crystal & symmetry & method & remark & result \\
\hline
IrAl$_3$ & #63 & DFT-r2SCAN & - & unit-cell volume 238.5 Å³; number of atoms in the cell 16 \\
Cu$_2$MnFeS$_4$ & #31 & DFT-r2SCAN & - & unit-cell volume 296.8 Å³; number of atoms in the cell 16 \\
VO$_2$ & #12 & DFT-PBEsol & - & unit-cell volume 181.7 Å³; number of atoms in the cell 18 \\
1T-ZrSe$_2$ & #164 & GFN1-xTB (tight binding) & doubtful: it relaxed to a cell whose proportions differ from the given one's by over 8% & unit-cell volume (3 atoms) 73.26 Å³ \\
Ge$_{11}$Si$_5$O$_{32}$ & #65 & DFT-r2SCAN & - & unit-cell volume 848.6 Å³; number of formula units Z 2 \\
BaSeP2O8 & C2/m & DFT-r2SCAN & - & unit-cell volume (Z = 2) 332.0 Å³ \\
Ta$_6$Nb$_3$Te$_2$S$_3$ & #11 & DFT-r2SCAN & - & unit-cell volume 533.7 Å³; number of formula units Z 2 \\
MnFeInGa & Pmmm & optB88-vdW & - & unit-cell volume (4 atoms) 59.71 Å³ \\